r2SCAN+rVV10 shifted to the HSE06 gap gives monoclinic NpS6Sr2Tl3 (C2/m) a refractive index at long wavelengths of 2.64, an electronic permittivity of 6.97, a refractive index at 589 nm of 3.20, a birefringence at long wavelengths of 0.204, a birefringence at 589 nm of 0.419 and an onset of direct absorption at 1 per μm of 1.56 eV.
r2SCAN shifted to the HSE06 gap gives hexagonal CsO12Te2V3 (P6_3) a refractive index at long wavelengths of 2.15, an electronic permittivity of 4.63, a refractive index at 589 nm of 2.24, a birefringence at long wavelengths of 0.218, a birefringence at 589 nm of 0.244 and a Abbe number of 19.
r2SCAN+U+rVV10 shifted to the HSE06 gap predicts that cubic CaCl6CoCs2 (Fm-3m) has a refractive index at long wavelengths of 1.73, an electronic permittivity of 3.00, a refractive index at 589 nm of 1.76, a Abbe number of 44, an onset of direct absorption at 1 per μm of 4.73 eV and a theoretical onset above band gap of 0.24 eV.
r2SCAN+rVV10 shifted to the HSE06 gap predicts that Rb2RhS2 (Immm) has a refractive index at long wavelengths of 2.85, an electronic permittivity of 8.12, a birefringence at long wavelengths of 1.862, a birefringence at 589 nm of 2.145 and an onset of direct absorption at 1 per μm of 1.42 eV.